r2SCAN with HSE06 band edges predicts that a-ZrO2 covered by crystalline Ta3Ir, with 2 interfacial O atoms per nm² (remark: a learned potential made the glass; doubtful) has a hole injection barrier of 3.899 eV.

PBEsol gives As_S (site 1 of 6) in LaYb3S6 (space group No. 11) (1 in 24) an electronic DOS in a window of about ±0.4 eV centered on the Fermi energy of 4.138 states/eV per atom.

TASK predicts that Pt3Au (space group No. 47) has an electronic DOS in a window of about ±0.2 eV centered on the Fermi energy of 1.285 states/eV per atom and a Fermi velocity averaged over the Fermi surface of 3.262 10⁵ m/s.

r2SCAN gives Mg2ZnO3 (space group No. 156) (at 6 GPa) a cell length a of 3.235 Å, a c-axis length of 14.98 Å, a density of 3.962 g/cc, a mean nearest-neighbour (NN) spacing of 1.943 Å, a smallest first-neighbour distance of magnesium of 1.933 Å and a maximum distance from Mg to its first-shell neighbors of 1.962 Å.